According to r2SCAN, Sc2Pd2Sn (space group #127) has a volume of the unit cell of 189.2 Å³ and a number of formula units Z of 2.
According to r²SCANh, cubic gadolinium oxide has a volume of the unit cell of 1258 Å³ and a number of formula units Z of 16.
According to PBEsol, NbCuZn2 (space group #65) has a volume of the unit cell of 111.2 Å³ and a number of atoms in the cell of 8.
At the r²SCAN+rVV10 level, Pb5SnS6 (space group #12) shows a volume of the unit cell (Z = 2) of 621.6 Å³.
According to optB88-vdW, SnPtTe4 (space group #164) has a volume of the unit cell of 177.5 Å³, a number of atoms in the cell of 6 and a volume per atom of 29.59 Å³.
At the PET-MAD-S 1.6+D3(BJ) (machine-learned potential) level, C4N4O4Si (space group P21/c) shows a volume of the unit cell of 723.1 Å³ and a number of atoms in the cell of 52.
According to rev-vdW-DF2, HfNbS4 (space group #10) has a volume of the unit cell (Z = 1) of 122.6 Å³.
According to non-SCC DFTB (tight binding), keatite (silica) (space group #96) has a volume of the unit cell of 482.9 Å³ and a number of atoms in the cell of 36.
According to PBE+U, Rb3CoO3 (space group #14) has a volume of the unit cell of 581.0 Å³ and a number of atoms in the cell of 28.
At the r2SCAN level, stannite Cu2CdSiTe4 (space group #121) shows a volume of the unit cell of 448.2 Å³, a number of atoms in the cell of 16 and a volume per atom of 28.01 Å³.
At the r2SCAN level, La4InGe3 (space group Pmm2) shows a volume of the unit cell of 228.1 Å³, a number of formula units Z of 1 and a volume per atom of 28.51 Å³.
At the PBEsol level, In2PbMgCl6 (space group R-3) shows a volume of the unit cell (hexagonal axes, Z = 3) of 839.5 Å³.
At the PBE level, TiAl4 (space group C2/m) shows a volume of the unit cell (Z = 2) of 162.4 Å³.
At the r²SCAN+rVV10 level, Tl2ZnSnSe4 (space group #132) shows a volume of the unit cell (16 atoms) of 434.4 Å³.
At the revPBE level, Ni (nickel) shows a volume of the unit cell of 44.52 Å³, a number of atoms in the cell of 4 and a volume per atom of 11.13 Å³.
At the PBEsol level, KSr2Nb3O10 (space group P4/mmm) shows a volume of the unit cell of 231.5 Å³ and a number of formula units Z of 1.